First-principles data

formula; space group; case; functional; remark; cleavage energy [J/m2]
BiSbSeTe2; R3m; sheet, 3 layers; PBE+D3(BJ); -; 0.5
InTe; P63/mmc, no. 194; atomically thin sheet, 1 layer; r²SCAN+rVV10; -; 0.2
ordered AlTe0.5Se0.5; R3m, no. 160; atomically thin sheet, 2 layers; SevenNet-l3i5+D3(BJ) (machine-learned potential); -; 0.2
3R-WS2; -; atomically thin sheet, 1 layer; SevenNet-l3i5+D3(BJ) (machine-learned potential); -; 0.6
h-GaTe; -; atomically thin sheet, 1 layer; PBE+D3(BJ); -; 0.3
ZrSeTe; P3m1, no. 156; atomically thin sheet, 2 layers; PBE+D3(BJ); -; 0.5
orthorhombic AgF2; -; atomically thin sheet, 2 layers; r²SCAN+D3(BJ); -; 0.7
ordered SnS1.5Se0.5; Cm, no. 8; atomically thin sheet, 3 layers; r²SCAN+rVV10; -; 0.3
BiSbTe3; R3m; sheet, 1 layer; PBE+D3(BJ); -; 0.5
BiSb3S3Te3; Cm, no. 8; atomically thin sheet, 1 layer; PET-OMat-S+D3(BJ) (machine-learned potential); -; 0.4
FeNbSe4; Cm; sheet, 5 layers; MACE-MPA-0 (machine-learned potential); doubtful: it includes the strain energy of another functional's geometry; 0.0
Ti2N2ClBr; R3m, no. 160; atomically thin sheet, 1 layer; LDA; -; 0.2
SbNbS4; P2/m; sheet, 1 layer; PBE+D3(BJ); -; 0.4
1T-TaS2; -; atomically thin sheet, 4 layers; r²SCAN+D3(BJ); -; 0.5
Nb3MoS8; Cm, no. 8; atomically thin sheet, 1 layer; rev-vdW-DF2; -; 0.5
NaSbSeTe; Pmn21, no. 31; atomically thin sheet, 1 layer; LDA; doubtful; 0.5
ZrSSe; P3m1; sheet, 4 layers; PBE+D3(BJ); -; 0.5
HfZrN2Cl2; C2/m; sheet, 2 layers; PET-OMat-S+D3(BJ) (machine-learned potential); -; 0.3
Sb2Se2Te; R3m, no. 160; atomically thin sheet, 3 layers; PBE+D3(BJ); -; 0.5
Hf3Se5S; P31m, no. 157; atomically thin sheet, 1 layer; MACE-MPA-0+D3(BJ) (machine-learned potential); -; 0.4
Bi3SbTe6; Pm, no. 6; atomically thin sheet, 2 layers; PET-MAD-S 1.6+D3(BJ) (machine-learned potential); -; 0.3
monoclinic InSe; C2/m, no. 12; atomically thin sheet, 1 layer; PBE+D3(BJ); -; 0.5
VPtSe2Te2; Cm, no. 8; atomically thin sheet, 2 layers; PBE+D3(BJ); -; 0.7
CdHgBr4; C2/m; sheet, 1 layer; PET-OMAD-S+D3(BJ) (machine-learned potential); -; 0.3
ThTe2I2; C2/m, no. 12; atomically thin sheet, 1 layer; rVV10; -; 0.3
ScAgP2S6; P-31c; sheet, 2 layers; PET-MAD-S 1.6+D3(BJ) (machine-learned potential); -; 0.3
GeBi2Te4; R-3m, no. 166; atomically thin sheet, 1 layer; rVV10; -; 0.4
Janus SnSSe; P3m1; sheet, 3 layers; r²SCAN+D3(BJ); -; 0.3
GeSSe; P3m1, no. 156; atomically thin sheet, 1 layer; r²SCAN+D3(BJ); -; 0.3
WSSe; Cm, no. 8; atomically thin sheet, 3 layers; r²SCAN+D3(BJ); -; 0.5
GeSb2SeTe3; R3m, no. 160; atomically thin sheet, 1 layer; LDA; -; 0.5
TiSnSSe3; Cm; sheet, 3 layers; LDA; -; 0.3